* Cu12MgAl3S15Cl in R3m: DFT-r2SCAN width of the clear window above the lowest plasmon 0.00 eV, width of the hyperbolic range of photon energy 0.00 eV, chroma C* 17, lightness L* 35, redness a* 10, yellowness b* 13
* KW3S3 in P6_3/m: DFT-r2SCAN width of the clear window above the lowest plasmon 1.39 eV, width of the hyperbolic range of photon energy 0.61 eV, chroma C* 7, lightness L* 63, redness a* 2, yellowness b* -7